At the r2SCAN meta-GGA level, tetragonal Zn$_{8}$Au$_{5}$Cu in I$\bar{4}$ shows an average QTAIM charge of Cu of -0.33 e, an average QTAIM charge of Au of -0.67 e and an average QTAIM charge of Zn of 0.46 e.

At the r2SCAN meta-GGA level, hexagonal NiSc$_{2}$As$_{2}$ in P6$_{3}$/mmc shows a ratio of absorption cross-section to particle volume for a small sphere suspended in water at wavelengths of 400 to 700 nm of 14 μm²/μm³ and a ratio of absorption cross-section to particle volume for a small sphere suspended in water at wavelengths of 700 to 1350 nm of 5.6 μm²/μm³.

According to r2SCAN with HSE06 band edges, the point defect V$_\text{H}$ in hexagonal PdBaNaH$_{3}$ in P6$_{3}$/mmc has a ZPL for capture of a valence-band hole (initial charge state 0) of 1.32 eV, a Franck–Condon shift for hole capture at charge 0 of 0.51 eV, a mean energy of the phonons coupled to hole capture by a centre of charge 0 of 45 meV, a lower bound to the Huang-Rhys S factor for hole capture at a centre in charge state 0 of 11.2, a classical NMP hole-capture barrier (initial charge state 0) of 0.32 eV and a peak emission energy E$_{em}$ for hole capture at charge 0 (if radiative) of 0.81 eV.

According to r2SCAN+SOC, tetragonal AlMn$_{5}$Cr$_{4}$ in P4/mmm has a spin magnetization μ₀M of 0.53 T.

According to r2SCAN meta-GGA, orthorhombic LuLaO$_{3}$ has an α$_{V}$/3 at 300 K of 7.4 ppm/°C, a mean CLTE, 300 K to 1000 K of 8.4 ppm/°C, a full-QHA average linear expansion coefficient α at 300 K of 7.7 ppm/°C, an average Gruneisen parameter at 300 K of 1.42, a thermal pressure slope α$_{V}$·K$_{T}$ at 300 K of 3.4 MPa/K and a zero-point volume expansion of 0.52 % of volume. Experimentally, it has a linear thermal expansion coefficient of 4.1 10⁻⁶/K (perovskite, 298 to 1273 K).

At the r2SCAN meta-GGA level, hexagonal Ir$_{3}$Rh$_{3}$V$_{2}$ in P$\bar{6}$m2 shows a L* (CIELAB colour) of 87, an a* (CIELAB colour) of -1, a CIELAB b* of -1 and a CIELAB chroma C* of 2.

At the r2SCAN meta-GGA level, monoclinic MgGeN$_{2}$ in Cm shows a c$_{V}$(298 K) of 0.545 J/(g K).

According to r2SCAN meta-GGA, ZnPd3O6 in Cmmm has a bulk modulus divided by modulus of rigidity of 3.69, a longitudinal acoustic velocity of 6.15 km s⁻¹, a transverse sound velocity of 2.75 km s⁻¹, an average elastic wave velocity v$_{m}$ of 3.10 km s⁻¹, a T$_{D}$ of 415 K and a minimum lattice thermal conductivity of 1.3 W m-1 K-1.